Q: What does DFT-r2SCAN give for AuGaHf (F4̄3m, cubic)?
A: The constant-volume heat capacity at 50 K is 26.4 J/(mol K), the constant-volume heat capacity at 100 K is 54.0 J/(mol K), the constant-volume heat capacity at 200 K is 68.4 J/(mol K), the constant-volume heat capacity at 298 K is 72.0 J/(mol K), the constant-volume heat capacity at 600 K is 74.1 J/(mol K) and the constant-volume heat capacity at 1000 K is 74.7 J/(mol K).

Task: estimate the DFT-r2SCAN result for MoMnAs2 (Pmn21).
Answer: formation energy relative to the convex hull 34 meV per atom, crystal binding energy relative to isolated atoms 3.99 eV per atom, D(E_F) 0.25 per eV per atom, bare Sommerfeld coefficient 2.36 mJ/(mol K²) and density 7.75 g/cc

Q: What does PBEsol+DMFT give for C₂NbV (R3̄m, rhombohedral)?
A: The Sommerfeld coefficient is 4.668 mJ/(mol K²).

Task: estimate the PBEsol+DMFT result for O₄VW (Pmn2₁, orthorhombic).
Answer: Sommerfeld coefficient 22.404 mJ/(mol K²)

Q: What does DFT-r2SCAN give for amorphous Zr61Si39 (remark: a learned potential made the glass)?
A: The S_vib at T = 300 K is 3.58 k_B per atom and the zero-point vibrational energy is 38.1 meV per atom.

Q: What does PBEsol+DMFT give for Au₃RhTi₄ (I4/mmm, tetragonal)?
A: The Sommerfeld coefficient is 27.816 mJ/(mol K²).

In the lab, TaAl3 (I4/mmm) shows a linear thermal expansion coefficient of 11.7 10⁻⁶/K.
Task: estimate the DFT-PBEsol result for L12 tantalum trialuminide (TaAl3).
Answer: wavenumber of the lowest-lying optical phonon at the Brillouin zone centre (negative if imaginary) 198.3 1/cm, direction-averaged CLTE at 300 K 11.56 ppm/K, mean Gruneisen parameter ⟨γ⟩ (300 K) 1.898, heat capacity C_p at 300 K 92.80 J/(mol K) and entropy S at T = 298.15 K 110.32 J/(mol K)

Task: estimate the DFT-r2SCAN result for AuLa₃O₆ (P2/m, monoclinic).
Answer: constant-volume heat capacity at 50 K 47 J/(mol K), constant-volume heat capacity at 100 K 105 J/(mol K), constant-volume heat capacity at 200 K 176 J/(mol K), constant-volume heat capacity at 298 K 208 J/(mol K), constant-volume heat capacity at 600 K 237 J/(mol K) and constant-volume heat capacity at 1000 K 245 J/(mol K)

Task: estimate the DFT-r2SCAN result for In₈IrLa₂ (P4/mmm, tetragonal).
Answer: formation energy relative to the convex hull 2 meV per atom, crystal binding energy relative to isolated atoms 3.66 eV per atom, D(E_F) 0.37 per eV per atom, bare Sommerfeld coefficient 9.7 mJ/(mol K²), density 8.31 g/cc and formation energy with SOC -0.557 eV per atom

Task: estimate the PBEsol+DMFT result for Ga₄Hf₃Sb₄Ti (I4mm, tetragonal).
Answer: Sommerfeld coefficient 25.51 mJ/(mol K²)

Q: What does r2SCAN, quasi-harmonic to first order, at constant pressure, with the electrons' part, if any give for B₈TiV₃ (P6/mmm, hexagonal)?
A: The constant-pressure heat capacity C_p at 300 K computed with the r2SCAN functional is 184 J/(mol K).

Task: estimate the r2SCAN+rVV10 result for AlS₃Si (P3̄1m, trigonal).
Answer: vibrational entropy S_vib at T = 50 K 5.5 J/(mol K), vibrational entropy S_vib at T = 100 K 24.5 J/(mol K), vibrational entropy S_vib at T = 200 K 71.0 J/(mol K), vibrational entropy S_vib at T = 298 K 109.0 J/(mol K), vibrational entropy S_vib at T = 600 K 188.0 J/(mol K) and vibrational entropy S_vib at T = 1000 K 249.5 J/(mol K)